Calculated properties

| Formula | Space group | Case | Functional | Remark | Result | experiment |
|---|---|---|---|---|---|---|
| rhombohedral C5Hf6 | R-3m, #166 | neutral Vac_C (5-fold site), supercell of 33 atoms, under carbon-rich conditions | r2SCAN+SOC | doubtful: it includes the strain energy of another functional's geometry | ΔEf 0.57 eV | - |
| NiAg | Pmma | spins alternating (010) planes | optB88-vdW | - | density of states within about 0.4 eV of the Fermi energy 1.700 states/eV per atom; max. atomic spin moment ms 0.000 μB | - |
| tetragonal AgGaLa2 | P4/mmm, #123 | - | r2SCAN | metallic, and in good metals electrons carry most of the heat | bulk/shear modulus ratio 2.84; longitudinal sound velocity vL 3.39 km/s; speed of sound (transverse waves) 1.66 km/s; average elastic wave velocity vm 1.86 km/s; Debye temperature TD 184 K; minimum lattice contribution to the thermal conductivity 0.41 W m⁻¹ K⁻¹ | - |
| In0.375Ga0.625As0.25P0.75/GaAs on a (001) GaAs substrate | - | - | HSE06 with spin–orbit coupling | - | conduction band offset Ec(second layer) − Ec(first layer) -0.089 eV; valence band offset Ev(first layer) − Ev(second layer) -0.305 eV; calculated Eg(first layer) 1.698 eV; calculated Eg(second layer) 1.304 eV | - |
| rhombohedral Al3In2N3P2 | R3m, #160 | - | HSE06 | - | calculated energy gap 0.00 eV | - |
| LaMoO4 | C2/c | - | r2SCAN+U | without LO-TO splitting | maximum zone-center phonon frequency (no LO-TO splitting) 786 cm-1 | - |
| hexagonal PdSi2Y3Zn3 | P-62m, #189 | - | r2SCAN | - | superconducting transition temperature for μ* = 0.10 0.97 K; superconducting transition temperature for μ* = 0.16 0.18 K | - |
| monoclinic FrGaSe2 | C2/c, #15 | - | r2SCAN+rVV10 shifted to the HSE06 gap | - | refractive index extrapolated to infinite wavelength 2.14; high-frequency relative permittivity 4.59; optical constant n at 589 nm 2.24; optical anisotropy Δn in the long-wavelength limit 0.138; birefringence Δn at 589 nm 0.154; Abbe's number 16 | - |
| monoclinic Ga2Y2Zn3 | C2/m, #12 | - | r2SCAN | - | unscreened free-carrier plasma energy ħω_p 4.51 eV; minimum unscreened ħω_p over polarizations 3.97 eV; lowest volume plasmon energy Ep 13.69 eV; quasi-static Q_LSPR (−ε1/ε2) at 633 nm 0.04; solar absorptance of an opaque sample 43 %; daylight transmission at 10 nm thickness 25 % | - |
| orthorhombic B2Ni5Y | Immm, #71 | - | r2SCAN | - | elastic constant C11 275 GPa; elastic constant C12 157 GPa; elastic constant C13 151 GPa; elastic constant C22 346 GPa; elastic constant C23 117 GPa; elastic constant C33 292 GPa | - |
| NbRuZn4 | F-43m | - | r2SCAN | - | reflectivity at 450 nm 56 %; reflectivity at 550 nm 59 %; reflectivity at 633 nm 59 %; reflectivity at 650 nm 59 % | - |
| monoclinic Ba2O8Zr3 | C2/m, #12 | 600 K | r2SCAN | - | cutoff frequency for 50% of the phonon heat transport in 100 nm grains 58 cm-1; cutoff frequency for 90% of the phonon heat transport in 100 nm grains 231 cm-1 | - |
| triclinic C13H12Br2N4OZn | P-1, #2 | - | r2SCAN+rVV10 | - | Zn–Br nearest-neighbor distance 2.40 Å | - |
| cubic O6RbTe2 | Fd-3m, #227 | - | HSE06 | - | calculated energy gap 0.00 eV | - |
| hexagonal Mn6SnZn | P-6m2, #187 | - | AM05 | not the ground state; doubtful: it includes the strain energy of another functional's geometry | formation energy 0.18 eV atom⁻¹ | - |
| TiSb2(110)/Mg2NF(001) stack | - | - | r2SCAN+rVV10 | - | shortest interfacial contact distance 1.89 Å; interface dipole 2.09 eV | - |
| monoclinic O4SeTe | Cc, #9 | - | r2SCAN | - | E_hull 0.0 meV atom⁻¹; atomisation energy per atom 3.59 eV atom⁻¹; ρ 4.76 g cm⁻³; ΔEf with SOC -0.888 eV atom⁻¹ | density 4.927 g/cm³ (X-ray diffraction) |
| rhombohedral BaNiPt2 | R-3m, #166 | at the lattice parameters of BaIr2Ni | PBEsol | - | (ρλ)_ab 7.431 10⁻¹⁶ Ω m²; bulk resistivity × MFP, c direction 93.01 10⁻¹⁶ Ω m² | - |
| monoclinic BiO4Y | C2/c, #15 | 600 K | r2SCAN | - | median MFP of heat-carrying phonons 7.8 nm; median group velocity of heat-carrying phonons 2.6 km/s; median lifetime of heat-carrying phonons 2.9 ps | - |
| BaHfAsPO8 | Cm | +1.6% biaxial strain in the (100) plane | r2SCAN | - | calculated direct band gap 5.150 eV | - |
| rhombohedral Br8Pb3Sr | R-3m, #166 | - | r2SCAN+rVV10 | - | depth of the monolayer conduction band minimum below the vacuum level 3.83 eV; layer thickness z_max − z_min from atomic coordinates 3.33 Å; relaxation strain of the exfoliated layer -1.3 %; bulk layer spacing d 6.09 Å; closest atomic contact between neighboring layers 3.87 Å | - |
| Mg2Hg2S3Te | Pmmm | - | r2SCAN | - | formation energy -0.69 eV atom⁻¹ | - |
| β-N4Si3 | - | Ge_Si | HSE06 | shallow levels aren't counted | maximum stable charge 0 e; lowest stable charge state -2 e | - |
| orthorhombic F5Sr2 | Ibam, #72 | - | HSE06 | - | calculated spin-resolved band gap (one channel) 9.90 eV | - |